DFT results

| crystal | symmetry | case | method | remark | result |
|---|---|---|---|---|---|
| La2ZnIn3 | Cm | - | r²SCAN | - | shear modulus 38.1 GPa; Young's modulus 94.0 GPa; Poisson ratio 0.23; density 7.08 g/cm³; hydrostatic bulk modulus 58.1 GPa; universal anisotropy index 0.33 |
| Fe$_5$Co$_3$CaSr$_7$O$_{24}$ | Cm | - | r2SCAN+U | - | field gradient Vzz (Ca) 0.34 ×10²¹ V/m²; field gradient's asymmetry (Ca) 0.03; quadrupole coupling size (Ca) 0.336 MHz; highest NQR line (Ca) 0.072 MHz |
| Ga$_2$Ti$_5$N(103) surface | I4/mmm | - | r²SCAN | - | surface energy 2.11 J/m2 |
| ScY$_2$Se$_4$ | Imma | - | r2SCAN+rVV10 | - | plasma frequency 3.46 eV; rms Fermi velocity 6.61 ×10⁵ m/s; resistivity times mean free path 27.3 ×10⁻¹⁶ Ω m²; lowest plasma frequency 3.14 eV; highest plasma frequency 3.62 eV; resistivity times mean free path along best axis 25.4 ×10⁻¹⁶ Ω m² |
| InBi$_3$Se$_6$ | R3m | - | HSE06 with spin-orbit coupling where it matters, averaged at 300 K, over all directions | - | mean hole mass in HSE06 0.37 mₑ |
| CuAu-I-type PtMn | - | dilute solid solution of molybdenum | r²SCAN | it replaces Mn | heat of solution at saturation 0.68 eV; change of volume 2.6 Å³ per solute atom; solute moment 1.8 μB |
| I-42d SiO2(100) on P-4m2 InGaP2(100) [zincblende (110)] | - | - | r2SCAN+rVV10 | - | shortest distance across 1.83 Å |
| Ag$_3$MgSc$_2$ | P4/mmm | - | r²SCAN | - | interband ε2 (0.5 eV) 56; interband ε2 (0.75 eV) 36; interband ε2 (1 eV) 18; interband ε2 (1.25 eV) 13; interband ε2 (1.5 eV) 13; interband ε2 (2 eV) 10 |
| CuMnGaO4 | P4122 | - | r2SCAN+U | - | energy above hull 36 meV/atom; density 5.81 g/cm³ |
| CsKH$_6$TeO$_{10}$S | P2$_1$/c | - | r²SCAN | - | elastic constant (C11) 41.0 GPa; elastic constant (C12) 23.1 GPa; elastic constant (C13) 28.1 GPa; elastic constant (C22) 35.7 GPa; elastic constant (C23) 20.8 GPa; elastic constant (C33) 44.0 GPa |
| bilayer with SnSe on top of HfNCl | - | - | r2SCAN+rVV10 | - | binding energy 14.5 meV/Å²; spacing 3.45 Å; interface dipole 0.125 eV |
| KMoS$_2$O$_8$ | P-3 | - | r2SCAN+U shifted to the HSE06 gap | - | refractive index at long wavelengths 1.69; electronic permittivity 2.84; refractive index at 589 nm 1.71; birefringence at long wavelengths 0.017; birefringence at 589 nm 0.018; Abbe number 47 |